First-principles data

Hg4SSeTe2 (P3m1); LDA; E_form: -0.13 eV/atom
Hf12SeS2 (R-3, No. 148); r²SCAN; E_form: -0.55 eV/atom
CsGeIBr2 (P4bm, No. 100); r²SCAN+rVV10; E_form: -1.12 eV/atom
Cr3V3Si2 (R32, No. 155); r²SCAN; E_form: -0.39 eV/atom
InPO4 (I41/amd, No. 141); r²SCAN; E_form: -2.21 eV/atom
AlIBr2 (Cm, No. 8); rev-vdW-DF2; E_form: -0.94 eV/atom
Al3Sc2Si (Pmma, No. 51); r²SCAN; E_form: -0.38 eV/atom
Sn4RuSr (I4/mcm, No. 140); r²SCAN; E_form: -0.30 eV/atom
Cs3AlF6 (R-3c); r²SCAN; E_form: -3.39 eV/atom
Ta2Zr4N3 (P4mm, No. 99); GGA-PBEsol; E_form: -1.27 eV/atom
WI3 (P63/mcm, No. 193); r²SCAN+U; E_form: -0.23 eV/atom
RuWTiC (P-6m2, No. 187); GGA-PBEsol; E_form: -0.38 eV/atom
NaIrS2 (P-3m1); r²SCAN+rVV10; E_form: -0.86 eV/atom
AgTlTe (F-43m, No. 216); GGA-PBEsol; E_form: -0.10 eV/atom; vs experiment: AgTlTe (Pnma): formation enthalpy -62.8 kJ/mol (298 K, EMF)
HgAgSCl (P2/m, No. 10); r²SCAN+rVV10; E_form: -0.49 eV/atom
HgLiCsS2 (Cmme, No. 67); r²SCAN+rVV10; E_form: -1.07 eV/atom
RbICl (I4/mmm, No. 139); r²SCAN+rVV10; E_form: -1.51 eV/atom
Ca4SO3 (Pm-3m, No. 221); GGA-PBE; E_form: -2.54 eV/atom
BiPd (C2/m, No. 12); r²SCAN; E_form: -0.23 eV/atom
ScBH6 (P-3, No. 147); GGA-PBE; E_form: -0.25 eV/atom
BiLaLiSb (P4/nmm, No. 129); r²SCAN+rVV10; E_form: -1.01 eV/atom
Ag3Pd2Sr (Cmmm, No. 65); r²SCAN; E_form: -0.34 eV/atom
ReTlO4 (Pnma, No. 62); r²SCAN; E_form: -1.65 eV/atom
Al5PtW2 (P4/mmm, No. 123); r²SCAN+rVV10 (remark: doubtful: it includes the strain energy of another functional's geometry); E_form: -0.18 eV/atom
BeAu2 (I4/mmm, No. 139); r²SCAN; E_form: -0.12 eV/atom
Co4SiGe3 (Cm, No. 8); r²SCAN (remark: doubtful: it includes the strain energy of another functional's geometry); E_form: -0.13 eV/atom
Fe3TlTe3 (P21/m, No. 11); r²SCAN; E_form: -0.03 eV/atom
SrN6 (I4/mmm, No. 139); r²SCAN; E_form: -0.18 eV/atom; vs experiment: SrN6 (Fddd): formation enthalpy 1.7 kcal/mol, or 0.0105 eV/atom
Ra2Sc2O5 (Pbcm), no spin; r²SCAN; E_form: -3.30 eV/atom
K2PdCl4 (I4/mmm); r²SCAN+rVV10; E_form: -1.65 eV/atom; vs experiment: K2PdCl4 (P4/mmm): formation enthalpy -1095 kJ/mol (298.15 K)
MgSr2B2O6 (C2/m, No. 12); GGA-PBE; E_form: -2.81 eV/atom
CsGaGeTe4 (C2); r²SCAN+rVV10; E_form: -0.52 eV/atom